Computed values

Within PBEsol, ZnSnPSb in Cc is found to have a mean Sb–neighbor distance (4 nearest neighbors) of 2.718 Å.